{"compound": "YAsO₃", "space_group": "R3m", "method": "r2SCAN meta-GGA", "electron effective mass m* [m_0]": 0.93}
{"compound": "YGaS₃", "space_group": "Ama2", "method": "r2SCAN+rVV10", "electron effective mass m* [m_0]": 0.62}
{"compound": "CoTeCl", "space_group": "C2/m", "method": "r2SCAN+rVV10", "electron effective mass m* [m_0]": 0.84}
{"compound": "KGe(CO₃)(PO₄)", "space_group": "P2₁", "method": "r2SCAN meta-GGA", "electron effective mass m* [m_0]": 0.77}
{"compound": "SnHgZn₂S₄", "space_group": "I-42m", "system": "-3% (001) biaxial strain, out-of-plane dimension fixed", "method": "HSE06 hybrid DFT", "electron effective mass m* [m_0]": 0.49}
{"compound": "BaIn2As2", "space_group": "P2/m", "method": "r2SCAN+rVV10", "electron effective mass m* [m_0]": 0.13}
{"compound": "Ag₂CdSiS₄", "space_group": "I-42m", "method": "r2SCAN meta-GGA", "electron effective mass m* [m_0]": 0.23}
{"compound": "xenon", "space_group": "Fm-3m", "system": "at 4.5 GPa", "method": "r2SCAN+D3(BJ)", "electron effective mass m* [m_0]": 0.44}
{"compound": "CaAsF₅", "space_group": "P2₁/c", "method": "r2SCAN meta-GGA", "electron effective mass m* [m_0]": 4.20}
{"compound": "RbY2TlSe4", "space_group": "P-6m2", "method": "WC", "electron effective mass m* [m_0]": 0.68}
{"compound": "LiPSe₂", "space_group": "Cc", "method": "r2SCAN meta-GGA", "electron effective mass m* [m_0]": 0.44}
{"compound": "KErS₂", "space_group": "R-3m", "method": "r2SCAN+rVV10", "electron effective mass m* [m_0]": 0.54}
{"compound": "BaAu₂F₁₂", "space_group": "P-4m2", "method": "r2SCAN+rVV10", "electron effective mass m* [m_0]": 1.60}
{"compound": "Y₃IrO₆", "space_group": "R-3", "method": "r2SCAN meta-GGA", "electron effective mass m* [m_0]": 4.90}
{"compound": "RbNiCoCl6", "space_group": "P312", "method": "r2SCAN+U+rVV10", "electron effective mass m* [m_0]": 19.00}
{"compound": "MgCoBO₄", "space_group": "Pnma", "method": "r2SCAN+U", "electron effective mass m* [m_0]": 3.20}
{"compound": "NbFeRuAl", "space_group": "F-43m", "method": "r2SCAN meta-GGA", "electron effective mass m* [m_0]": 0.21}
{"compound": "Tl₂AsPF₈", "space_group": "C2", "method": "DFT-LDA", "electron effective mass m* [m_0]": 1.62}
{"compound": "RbCu₃O₂", "space_group": "P-3m1", "method": "r2SCAN meta-GGA", "electron effective mass m* [m_0]": 1.30}
{"compound": "alpha-quartz germania", "system": "under uniaxial strain of -1% in the [0001] direction", "method": "MGGAC", "electron effective mass m* [m_0]": 0.42}
{"compound": "Tl3DyAs2O6", "space_group": "P-3m1", "method": "r2SCAN meta-GGA", "electron effective mass m* [m_0]": 2.60}
{"compound": "Ba₂ZnO₃", "space_group": "P-3m1", "method": "DFT-LDA", "remark": "doubtful", "electron effective mass m* [m_0]": 0.62}
{"compound": "KTl2GaI4", "space_group": "P2/m", "method": "r2SCAN+rVV10", "electron effective mass m* [m_0]": 0.33}
{"compound": "CaZn2P2", "space_group": "P-3m1", "method": "DFT-LDA", "electron effective mass m* [m_0]": 0.32}
{"compound": "Cs2KMn(CN)6", "space_group": "P21/c", "method": "r2SCAN meta-GGA", "electron effective mass m* [m_0]": 37.00}
{"compound": "HgGeF₆", "space_group": "R-3", "method": "SCAN+rVV10", "electron effective mass m* [m_0]": 0.53}
{"compound": "Na3AsS4", "space_group": "I-43m", "method": "r2SCAN meta-GGA", "electron effective mass m* [m_0]": 0.61}
{"compound": "AgSbCl6", "space_group": "C2/m", "method": "r2SCAN+rVV10", "electron effective mass m* [m_0]": 1.70}
{"compound": "TlNiTcF₆", "space_group": "Imma", "method": "r2SCAN+U", "electron effective mass m* [m_0]": 7.00}
{"compound": "Na₆ZnS₄", "space_group": "P6₃mc", "method": "r2SCAN meta-GGA", "electron effective mass m* [m_0]": 0.31}
{"compound": "Cs₄RhO₅", "space_group": "I4", "method": "r2SCAN meta-GGA", "electron effective mass m* [m_0]": 28.00}
{"compound": "Ac2Mn2S5", "space_group": "C2/m", "method": "r2SCAN meta-GGA", "electron effective mass m* [m_0]": 0.65}